First-principles data

According to MACE-MPA-0+D3(BJ) (machine-learned potential), NaInO2 (sodium indate) [R-3m] has a cell volume (hexagonal axes) of 185.6 Å³ and a number of atoms in the cell of 12.
According to r²SCAN+SOC, Al8HfY3 [P3m1] has a cell volume of 232.6 Å³ and a number of formula units Z of 1.